Compound	Symmetry	System	Method	Relative resistivity variation (assumed scattering rate 1/τ → 0.1/τ) [%]	Electronic contribution to the thermal conductivity of the paramagnetic phase at 600 K (DMFT) [W m-1 K-1]
ZrFe<sub>3</sub>Si<sub>2</sub>	P6/mmm	double counting: fixed, bands: r2scan, kelvin: 600	r²SCAN+DMFT at 600 K with a fixed double counting	34	18.1